crystal; functional; cell volume V (Z = 2) [Å³]
wolframite-type MgWO4; LDA; 127.6